Simulation summary

SrPb3O4 (space group I4mm) was studied in GGA-PBEsol (remark: doubtful: it relaxed to a cell whose proportions differ from the given one's by over 8%), where its volume equals 19.7 Å³ per atom.
Within r²SCAN+rVV10, Ca8(OH)14Te·H2O (space group P1) is found to have a volume of 11.8 Å³ per atom.
Within GGA-PBEsol, Pd2Pt3Fe2 (space group C2/m) (moments aligned in the same direction) is found to have a volume of 14.1 Å³ per atom.
Ba3Sc2IrO9 (space group P-3m1) was studied in r²SCAN, where its volume equals 13.9 Å³ per atom.